{"compound": "Tl2HgF4", "space_group": "Cmmm", "method": "DFT (r2SCAN)", "average Bader volume of Tl [Å3]": 29.9, "average Bader volume of Hg [Å3]": 18.9, "average Bader volume of F [Å3]": 15.5}
{"compound": "Rh5Pt4Zn", "space_group": "Pmmm", "method": "DFT (r2SCAN)", "average Bader volume of Rh [Å3]": 13.9, "average Bader volume of Pt [Å3]": 15.7, "average Bader volume of Zn [Å3]": 10.6}
{"compound": "SrZr2F10", "space_group": "C2/c", "method": "DFT (r2SCAN)", "average Bader volume of Sr [Å3]": 17.4, "average Bader volume of Zr [Å3]": 9.7, "average Bader volume of F [Å3]": 15.5}
{"compound": "NaPu4Cl10", "space_group": "I4/m", "method": "r2SCAN+U", "average Bader volume of Na [Å3]": 10.0, "average Bader volume of Pu [Å3]": 22.8, "average Bader volume of Cl [Å3]": 29.7}
{"compound": "LaZnFeSnO6", "space_group": "Pc", "method": "r2SCAN+U", "average Bader volume of La [Å3]": 17.2, "average Bader volume of Zn [Å3]": 11.0, "average Bader volume of Fe [Å3]": 7.9, "average Bader volume of Sn [Å3]": 9.9, "average Bader volume of O [Å3]": 12.9}
{"compound": "Sr2AuZn3Sn4", "space_group": "P-4m2", "method": "DFT (r2SCAN)", "average Bader volume of Sr [Å3]": 20.6, "average Bader volume of Au [Å3]": 27.7, "average Bader volume of Zn [Å3]": 19.7, "average Bader volume of Sn [Å3]": 29.4}
{"compound": "Ti12Ga3Sn", "space_group": "Pmmm", "method": "DFT (r2SCAN)", "average Bader volume of Ti [Å3]": 14.1, "average Bader volume of Ga [Å3]": 23.6, "average Bader volume of Sn [Å3]": 27.7}
{"compound": "Co2Ti3Sb(PO4)6", "space_group": "P1", "method": "r2SCAN+U", "average Bader volume of Co [Å3]": 10.8, "average Bader volume of Ti [Å3]": 7.3, "average Bader volume of Sb [Å3]": 16.3, "average Bader volume of P [Å3]": 2.8, "average Bader volume of O [Å3]": 15.1}
{"compound": "Rb3Ac(BO3)2", "space_group": "P-3m1", "method": "DFT (r2SCAN)", "average Bader volume of Rb [Å3]": 26.1, "average Bader volume of Ac [Å3]": 22.0, "average Bader volume of B [Å3]": 1.8, "average Bader volume of O [Å3]": 18.1}
{"compound": "Ca2Cu(PO4)2", "space_group": "P-1", "method": "r2SCAN+U", "average Bader volume of Ca [Å3]": 12.4, "average Bader volume of Cu [Å3]": 11.4, "average Bader volume of P [Å3]": 2.7, "average Bader volume of O [Å3]": 15.6}
{"compound": "La4Ge2N", "space_group": "Cmce", "method": "DFT (r2SCAN)", "average Bader volume of La [Å3]": 24.7, "average Bader volume of Ge [Å3]": 39.9, "average Bader volume of N [Å3]": 15.3}
{"compound": "C13H11Cl2NO4", "space_group": "P-1", "method": "r2SCAN+rVV10", "average Bader volume of C [Å3]": 9.1, "average Bader volume of H [Å3]": 5.4, "average Bader volume of O [Å3]": 16.6, "average Bader volume of N [Å3]": 12.8, "average Bader volume of Cl [Å3]": 28.1}
{"compound": "ScZrFeRu", "space_group": "F-43m", "method": "DFT (r2SCAN)", "average Bader volume of Sc [Å3]": 10.0, "average Bader volume of Zr [Å3]": 13.7, "average Bader volume of Fe [Å3]": 17.5, "average Bader volume of Ru [Å3]": 23.1}
{"compound": "La3Ni2Ru2P4", "space_group": "P-3m1", "method": "DFT (r2SCAN)", "average Bader volume of La [Å3]": 21.0, "average Bader volume of Ni [Å3]": 15.1, "average Bader volume of Ru [Å3]": 18.1, "average Bader volume of P [Å3]": 19.5}
{"compound": "V2SiO7", "space_group": "Pa-3", "method": "DFT (r2SCAN)", "average Bader volume of V [Å3]": 7.7, "average Bader volume of Si [Å3]": 2.5, "average Bader volume of O [Å3]": 16.6}
{"compound": "Sc2C", "space_group": "P-3m1", "method": "DFT (r2SCAN)", "average Bader volume of Sc [Å3]": 17.4, "average Bader volume of C [Å3]": 19.3}
{"compound": "PaVO5", "space_group": "C2/c", "method": "DFT (r2SCAN)", "average Bader volume of Pa [Å3]": 16.2, "average Bader volume of V [Å3]": 7.7, "average Bader volume of O [Å3]": 18.9}
{"compound": "MnPt3Te8", "space_group": "R-3m", "method": "r2SCAN+rVV10", "average Bader volume of Mn [Å3]": 12.6, "average Bader volume of Pt [Å3]": 20.3, "average Bader volume of Te [Å3]": 31.7}
{"compound": "LiCuCoF6", "space_group": "P4_2nm", "method": "r2SCAN+U", "average Bader volume of Li [Å3]": 3.0, "average Bader volume of Cu [Å3]": 8.7, "average Bader volume of Co [Å3]": 7.3, "average Bader volume of F [Å3]": 12.8}
{"compound": "ZrRuRhPt", "space_group": "Pmmm", "method": "DFT (r2SCAN)", "average Bader volume of Zr [Å3]": 11.6, "average Bader volume of Ru [Å3]": 15.9, "average Bader volume of Rh [Å3]": 16.0, "average Bader volume of Pt [Å3]": 18.5}
{"compound": "Sc4Sb3P", "space_group": "Cmmm", "method": "DFT (r2SCAN)", "average Bader volume of Sc [Å3]": 11.9, "average Bader volume of Sb [Å3]": 37.0, "average Bader volume of P [Å3]": 31.1}
{"compound": "Na2CeScCl8", "space_group": "P2/m", "method": "r2SCAN+U", "average Bader volume of Na [Å3]": 9.4, "average Bader volume of Ce [Å3]": 20.6, "average Bader volume of Sc [Å3]": 9.8, "average Bader volume of Cl [Å3]": 34.5}
{"compound": "C3H4N2O2", "space_group": "C2/c", "method": "r2SCAN+rVV10", "average Bader volume of C [Å3]": 5.5, "average Bader volume of H [Å3]": 3.9, "average Bader volume of O [Å3]": 16.9, "average Bader volume of N [Å3]": 13.4}
{"compound": "Cs2AmBr6", "space_group": "P-3m1", "method": "r2SCAN+rVV10", "average Bader volume of Cs [Å3]": 38.1, "average Bader volume of Am [Å3]": 18.9, "average Bader volume of Br [Å3]": 38.3}